{"compound": "Sr2NiSi3", "space_group": "Pmm2", "method": "r2SCAN", "density of states within about 0.4 eV of the Fermi energy [states/eV per atom]": 0.387}
{"compound": "Nb2CN", "space_group": "Imm2", "method": "WC", "density of states within about 0.4 eV of the Fermi energy [states/eV per atom]": 0.509}
{"compound": "MgPtPdGe", "space_group": "F-43m", "system": "point defect Si_Ge, substitution level 1/8", "method": "rSCAN", "density of states within about 0.4 eV of the Fermi energy [states/eV per atom]": 0.409}
{"compound": "Sn3As2Se6", "space_group": "P-3", "method": "PBEsol", "density of states within about 0.4 eV of the Fermi energy [states/eV per atom]": 0.227}
{"compound": "NiAs-type AlP", "space_group": "P63/mmc", "method": "OFR2", "density of states within about 0.4 eV of the Fermi energy [states/eV per atom]": 0.183}
{"compound": "SrMg2In9", "space_group": "P4/mmm", "method": "PBEsol", "density of states within about 0.4 eV of the Fermi energy [states/eV per atom]": 0.454}
{"compound": "La2Ni4P3", "space_group": "I-4m2", "system": "point defect La_i⁰, 36-site supercell", "method": "OFR2", "density of states within about 0.4 eV of the Fermi energy [states/eV per atom]": 0.392}
{"compound": "Ba2ZnAl", "space_group": "R3m", "method": "PBEsol", "density of states within about 0.4 eV of the Fermi energy [states/eV per atom]": 1.124}
{"compound": "VHf2NbC4", "space_group": "P-1", "method": "r2SCAN+SOC", "density of states within about 0.4 eV of the Fermi energy [states/eV per atom]": 0.373}
{"compound": "ordered YAs0.5Sb0.5", "space_group": "R-3m", "system": "point defect Pb_Y, substitution level 1/14", "method": "optPBE-vdW", "density of states within about 0.4 eV of the Fermi energy [states/eV per atom]": 0.231}
{"compound": "Lu4Sb2BiAs", "space_group": "R-3m", "system": "2 + 2 superlattice", "method": "SOGGA11", "density of states within about 0.4 eV of the Fermi energy [states/eV per atom]": 0.146}
{"compound": "IrAl5", "space_group": "I4/mcm", "system": "point defect H_i⁰, 24-site supercell", "method": "r2SCAN-L", "density of states within about 0.4 eV of the Fermi energy [states/eV per atom]": 0.260}
{"compound": "Mn5Si3-type Zr5Si3", "system": "point defect Pb_Si, 5.56% Pb doping", "method": "HSE06", "density of states within about 0.4 eV of the Fermi energy [states/eV per atom]": 0.372}
{"compound": "Pt8Ag", "space_group": "I4/mmm", "system": "point defect V_Pt⁰ (next to 10 Pt), 27-site supercell", "method": "PBEsol", "density of states within about 0.4 eV of the Fermi energy [states/eV per atom]": 1.215}
{"compound": "Ru5Ni", "space_group": "R32", "system": "point defect Co_Ni, substitution level 1/4", "method": "HISS", "density of states within about 0.4 eV of the Fermi energy [states/eV per atom]": 0.657}
{"compound": "Sc4As3Se", "space_group": "Cmmm", "system": "point defect Te_Se, substitution level 1/4", "method": "HSE06", "density of states within about 0.4 eV of the Fermi energy [states/eV per atom]": 0.216}
{"compound": "Mg2Rh6C", "space_group": "Fm-3m", "system": "B substituting for C, 1 in 4", "method": "PBEsol", "density of states within about 0.4 eV of the Fermi energy [states/eV per atom]": 0.769}
{"compound": "PaP2", "space_group": "P4/nmm", "system": "W substituting for Pa, 1 in 8", "method": "r2SCAN", "density of states within about 0.4 eV of the Fermi energy [states/eV per atom]": 0.750}
{"compound": "TiMo3S2Se6", "space_group": "Cm", "system": "P substituting for S (next to 1 Mo and 2 Ti), 1 in 4", "method": "HSE06+D3(BJ)", "density of states within about 0.4 eV of the Fermi energy [states/eV per atom]": 0.224}
{"compound": "Ta6S", "space_group": "P-1", "method": "r2SCAN+SOC", "density of states within about 0.4 eV of the Fermi energy [states/eV per atom]": 0.586}
{"compound": "PbSi7C2Ge6", "space_group": "Imm2", "system": "+1.6% uniaxial strain parallel to [001]", "method": "WC", "density of states within about 0.4 eV of the Fermi energy [states/eV per atom]": 0.230}
{"compound": "Co2Pt3Ni", "space_group": "P4/mmm", "system": "Fe substituting for Co (site 1 of 3), 25% Fe", "method": "HSE06", "density of states within about 0.4 eV of the Fermi energy [states/eV per atom]": 0.378, "degree of spin polarisation around EF [%]": -44.92, "total magnetization of the cell [μ_B]": 14.82, "largest on-site spin moment [μ_B]": 3.555}
{"compound": "Ir13AuRh2", "space_group": "Cm", "system": "close pair", "method": "PBEsol", "density of states within about 0.4 eV of the Fermi energy [states/eV per atom]": 0.984}
{"compound": "SrInBi2", "space_group": "P4/mmm", "system": "point defect Sr_In⁰, 32-site supercell", "method": "r2SCAN+SOC", "density of states within about 0.4 eV of the Fermi energy [states/eV per atom]": 0.420}
{"compound": "Nb5Te4", "space_group": "I4/m", "system": "point defect Mn_Nb (7-fold site), substitution level 1/15", "method": "HSE06", "density of states within about 0.4 eV of the Fermi energy [states/eV per atom]": 0.286, "degree of spin polarisation around EF [%]": -15.95, "total magnetization of the cell [μ_B]": 3.067, "largest on-site spin moment [μ_B]": 4.385}
{"compound": "CsCl-type YAl", "system": "point defect V_Al⁰, 32-site supercell", "method": "vdW-DF-cx", "density of states within about 0.4 eV of the Fermi energy [states/eV per atom]": 0.508}
{"compound": "YSi2", "space_group": "P6/mmm", "method": "r2SCAN+D3(BJ)", "density of states within about 0.4 eV of the Fermi energy [states/eV per atom]": 0.497}
{"compound": "Yb4Bi3", "space_group": "I-43d", "system": "point defect V_Yb⁰, 28-site supercell", "method": "r2SCAN", "remark": "doubtful: the average over energy may be far from the value at the Fermi level itself, and can even change the other way", "density of states within about 0.4 eV of the Fermi energy [states/eV per atom]": 7.892}
{"compound": "Hf6N5", "space_group": "C2/m", "method": "r2SCAN+SOC", "density of states within about 0.4 eV of the Fermi energy [states/eV per atom]": 0.336}
{"compound": "ordered ScTe0.5Se0.5", "space_group": "Cm", "method": "mTASK", "density of states within about 0.4 eV of the Fermi energy [states/eV per atom]": 0.515}
{"compound": "Na4TcO5", "space_group": "I4", "method": "vdW-DF3-opt1", "density of states within about 0.4 eV of the Fermi energy [states/eV per atom]": 0.447}
{"compound": "HfTaTeSSe2", "space_group": "C2/m", "system": "-0.8% (010) biaxial strain", "method": "r2SCAN+D3(BJ)", "density of states within about 0.4 eV of the Fermi energy [states/eV per atom]": 0.368, "strain energy per atom [meV per atom]": 0.917, "mean in-plane stress σ∥ (positive = tensile) [GPa]": -0.674}